With r2SCAN+rVV10, we obtain for Tl5I6 (#12) a Tl–I nearest-neighbor distance of 3.35 Å.